| formula | theory | remark | reciprocal of the frozen-ion interface capacitance per unit area [m²/F] | additional equivalent oxide thickness (EOT) with clamped ions [Å] |
|---|---|---|---|---|
| MgO (100) (Fm-3m)/WSi$_{2}$ (001) (I4/mmm) | r2SCAN+rVV10 | an idealized interface; this method failed its lab check | 1.5 | 0.5 |